Simulation summary

Formula, Space group, System, Theory, Remark, Result
trigonal HgB2C8N8, "P-3m1, No. 164", P = 0.5 GPa, r2SCAN+rVV10, -, calculated minimum direct energy gap 5.052 eV
monolayer MoxW1−xSe2 (x = 0.5) stacked on monolayer HfSe2, -, -, r2SCAN+rVV10 with HSE06 band edges, this method failed a lab check: barrier for holes, VBO (HfSe2 relative to Mo0.5W0.5Se2) -0.410 eV
cubic V6AuSb, "Pm-3, No. 200", -, r2SCAN with spin–orbit coupling, -, μ_orb of V (spins ∥ [111]) -0.014 Bohr magnetons; μ_orb of V (spins ∥ [2 −1 −1]) -0.018 Bohr magnetons
ScInS3, Cmc21, "sheet, 1 layer", TM, -, calculated energy band gap 2.21 eV
tetragonal ThGeS, "I4/mmm, No. 139", -, r²SCAN, -, "ω_p 4.44 eV; Fermi velocity v_F (rms) 8.57 ×10⁵ m/s; electrical resistivity times electron MFP 22.8 ×10⁻¹⁶ Ω m²; ħω_p,min 1.24 eV; maximum Drude plasma frequency 5.36 eV; ρ × λ (best axis) 15.8 ×10⁻¹⁶ Ω m²"
Fe2Ni9Ga, P4/mmm, -, r²SCAN, -, closest Fe–Ni contact distance 2.47 Å; shortest Ni–Ni bond length 2.47 Å; closest Ni–Ga contact distance 2.49 Å
monoclinic MgZr2, "C2/m, No. 12", -, r²SCAN, -, elastic constant C46 6.5 GPa
orthorhombic Mg2ScO2(BO3), "Pbam, No. 55", -, r²SCAN, -, Fröhlich α (electrons) 4.28; polaron binding energy E_pol (electron) 388 meV; hole Fröhlich parameter α_h 5.50; average LO phonon energy 84 meV
orthorhombic K3AsSe4, "Pnma, No. 62", -, r2SCAN+rVV10, -, elastic constant C11 31.7 GPa; elastic constant C12 16.3 GPa; elastic constant C13 8.8 GPa; elastic constant C22 32.0 GPa; elastic constant C23 9.3 GPa; elastic constant C33 29.5 GPa
hexagonal TiWC2, "P63/mmc, No. 194", -, r²SCAN, -, ΔE_f -0.59 eV/atom
LaAgZnGe2, I-4m2, -, r²SCAN, -, "3d orbital population per Zn atom (occupied states) 10; zinc 3d band centre (filled states only, Fermi level at zero) -8.07 eV; 4s orbital population per Ge atom (occupied states) 1.5; germanium 4s band centre (filled states only, Fermi level at zero) -9.25 eV; 4p orbital population per Ge atom (occupied states) 3.3; germanium 4p band centre (filled states only, Fermi level at zero) -3.47 eV"
tetragonal MgCdSi2P4, "I-4, No. 82", -, GGA-PBEsol, -, hole effective mass m_h* harmonically averaged over directions 0.346 m₀; G_H 36.34 GPa; VRH Young's modulus 94.64 GPa; highest Gamma-point phonon wavenumber of the calculated cell 477.7 1/cm; mixing energy relative to MgSiP2 and CdSiP2 in the I-42d structure -1.868 meV per atom; Hill-averaged Poisson ratio 0.302
orthorhombic Pd2As, "Cmc21, No. 36", electron transport, r2SCAN with spin–orbit coupling, "The undoped crystal's own electrons and holes change the coefficient by 10 μV/K or more up to 10²¹ per cm³ at 300 K, up to 10²¹ at 600 K and up to 10²¹ at 900 K, and the second set's often at heavier doping and lower temperature too. Those values hang on the overlap, and on giving electrons and holes the same relaxation time. r2SCAN can close a real gap. HSE06 gives these bands no gap", thermoelectric power at room temperature and a carrier density of 1e+18 cm⁻³ -8 μV/K; thermoelectric power at room temperature and a carrier density of 1e+19 cm⁻³ -8 μV/K; thermoelectric power at room temperature and a carrier density of 1e+20 cm⁻³ -8 μV/K; thermoelectric power at room temperature and a carrier density of 1e+21 cm⁻³ -5 μV/K
orthorhombic Cu7Ag, "Cmmm, No. 65", "(110) face, terminated by half a layer of Ag, with Cu beneath", r²SCAN, -, vertical relaxation of surface silver (negative towards the centre of the slab) 0.04 Å
tetragonal Hf5Zn2Al, "I4/mmm, No. 139", -, HSE, -, B_0 106 GPa
monoclinic Pb4STe3, "C2/m, No. 12", -, optB88-vdW, -, ΔE_f -0.53 eV/atom
orthorhombic Y3Cu2Zn9, "Immm, No. 71", -, r²SCAN, -, "CIELAB lightness L* 82; CIELAB a* (+ red, − green) 5; CIELAB b* 6; C* value in CIELAB color space 7"
rhombohedral TlTc(SO4)2, "R-3, No. 148", -, r²SCAN, -, ΔE_f -1.38 eV/atom
orthorhombic Sc6InS4, "Cmcm, No. 63", "(001) face, terminated by half a layer of Sc, with S beneath", r²SCAN, -, direction-averaged surface stress (tensile positive) 0.4 N/m
orthorhombic Au8Zn3In2, "Cmmm, No. 65", -, r²SCAN, -, D(E_F) with spin-orbit interaction 0.36 per eV per atom
monoclinic PbCd3Se2Te2, "Cm, No. 8", -, HSE, -, calculated energy band gap 1.54 eV
orthorhombic BaGdB3C3F, "Cmce, No. 64", -, r²SCAN, -, weighted surface energy γ̄ (Wulff shape) 0.79 J/m^2; fraction of the Wulff shape covered by the predominant {hkl} family 60 %; flatness of the Wulff construction 3.46; elongation of the equilibrium crystal shape 1.01; degree of sphericity of the equilibrium crystal habit 0.72; E_form (5 nm NP) -0.983 eV/atom
monoclinic K2LaAcTe4, "P2/m, No. 10", -, HSE, -, calculated direct band gap 2.35 eV; calculated band gap with SOC 2.02 eV; calculated direct band gap with SOC 2.04 eV
rhombohedral Ce2Ir3Be, "R-3m, No. 166", -, r²SCAN, -, ΔE_f -0.80 eV/atom